Simulation summary

DFT (PBEsol) gives CsNdO2 [R-3m] (at 4 GPa) (remark: doubtful) a shortest distance from O to its first shell of neighbours of 2.349 Å, a longest distance from O to its first shell of neighbours of 2.349 Å and a change in volume of -4.614 %.